First-principles data

Compound & Symmetry & Method & Lowest optical phonon at the zone centre (negative if imaginary) [cm⁻¹] \\
\hline
Ti3Se & R-3c & GGA-PBEsol & -55.59 \\
ordered Mo$_{0.5}$W$_{0.5}$RhCo$_2$ & No. 38 & MACE-MPA-0 (machine-learned potential) & 105.7 \\